Simulation summary

Q: What does r2SCAN+rVV10 give for monoclinic C$_{2}$H$_{5}$O$_{3}$Re [No. 14]?
A: The calculated least direct gap is 4.06 eV and the calculated band gap with spin-orbit coupling is 3.97 eV.

Task: estimate the r2SCAN and r2SCAN+rVV10 result for orthorhombic AlInP$_{2}$Se$_{8}$ [No. 16].
Answer: electronic permittivity 5.07, ionic permittivity 1.57, refractive index 2.25, birefringence 0.064, reflectance below the gap 0.148 and electronic polarisability 49.4 Å³ per formula unit